Compound, Space group, System, Method, Result
RaCaMgAs2, Cmc21, -, r2SCAN+rVV10, calculated smallest direct gap including spin–orbit coupling (SOC) 1.14 eV
K2CuAs, Cmcm, at 300 K, r2SCAN+rVV10, κL along a in a single 100 nm grain 1.3 W/m·K; lattice thermal conductivity κL of an individual 100 nm crystallite along the b axis 1.0 W/m·K; grain-interior phonon thermal conductivity parallel to c at 100 nm grain size 1.2 W/m·K
Cr2FeRhN, P4/mmm, "neutral Fe vacancy, 30-atom cell, from the pure elements", PET-OMat-S (machine-learned potential), defect formation enthalpy ΔHf 0.89 eV
2D heterostructure WSeTe/PbI2, -, -, r2SCAN+rVV10 with HSE06 band edges, conduction band offset of WSeTe with respect to PbI2 1.08 eV